formula & symmetry & system & method & remark & result \\
\hline
diamond cubic silicon & - & complex formed by antimony on a lattice site and selenium on a lattice site & DFT (r2SCAN) & - & (+2/+1) CTL above the VBM -0.14 eV; (+1/0) CTL above the VBM 0.68 eV \\
zinc-blende silicon carbide & - & substitutional iron on the carbon site & r2SCAN with HSE06 band edges & - & (+1/0) CTL above the VBM 1.74 eV; donor ionization energy (+1/0) 0.49 eV \\
ferroelectric orthorhombic hafnium dioxide & - & interstitial argon & r2SCAN with HSE06 band edges & - & acceptor ionization energy (0/−1) 4.97 eV; (0/−1) CTL below the CBM 1.11 eV; (−1/−2) CTL above the VBM 5.01 eV; (−1/−2) CTL below the CBM 1.07 eV \\
GeAt₄O₁₂ & P-1 & germanium-on-astatine antisite, crystallographic site 2i, (x, y, z) = (0.01, 0.72, 0.33) & hybrid DFT (HSE06) & further charges may be stable & (+1/−1) CTL above the VBM 0.84 eV; (+1/−1) CTL below the CBM 2.46 eV; (−1/−3) CTL above the VBM 2.24 eV; (−1/−3) CTL below the CBM 1.07 eV \\
hexagonal yttrium indium oxide & P6₃cm & substitutional fluorine on the oxygen site, Wyckoff 6c, x = 0.31, y = 0, z = 0.1 & hybrid DFT (HSE06) & - & (+1/0) CTL above the VBM 3.56 eV; donor ionization energy (+1/0) 0.03 eV \\
Ga₇BN₈ & Cm & nitrogen self-interstitial & hybrid DFT (HSE06) & further charges may be stable & acceptor ionization energy (0/−1) 2.44 eV; (0/−1) CTL below the CBM 0.98 eV; (−1/−3) CTL above the VBM 3.33 eV; (−1/−3) CTL below the CBM 0.10 eV \\
chalcopyrite zinc tin phosphide & I-42d & phosphorus-on-tin antisite & r2SCAN with HSE06 band edges & - & (+1/0) CTL above the VBM 1.26 eV; donor ionization energy (+1/0) 0.41 eV; acceptor ionization energy (0/−1) 1.54 eV; (0/−1) CTL below the CBM 0.13 eV \\
Ta₂FePtSn₂ & I-42d & substitutional antimony on the tin site & r2SCAN with HSE06 band edges & further charges may be stable & (+1/0) CTL above the VBM 1.40 eV; donor ionization energy (+1/0) 0.01 eV \\
Mg₂HgS₃ & Fdd2 & substitutional lithium on the magnesium site, site 16b, x/a = 0.0, y/b = 0.17, z/c = 0.5 & r2SCAN with HSE06 band edges & - & (+1/0) CTL above the VBM 0.56 eV; donor ionization energy (+1/0) 2.18 eV; acceptor ionization energy (0/−1) 0.58 eV; (0/−1) CTL below the CBM 2.17 eV \\
TlNdS₂ & R-3m & sulfur self-interstitial & r2SCAN+rVV10 with HSE06 band edges & further charges may be stable; 4f levels left out & (0/−2) CTL above the VBM 1.17 eV; (0/−2) CTL below the CBM 0.99 eV \\
HgTe & P3221 & Li on Hg's site & hybrid DFT (HSE06) & - & (+1/−1) CTL above the VBM 0.15 eV; (+1/−1) CTL below the CBM 0.80 eV \\
tin(II) oxide carbodiimide (Sn₂O(CN₂)) & Pccn & substitutional manganese on the tin site & hybrid DFT (HSE06) & - & acceptor ionization energy (0/−1) 1.80 eV; (0/−1) CTL below the CBM 0.19 eV \\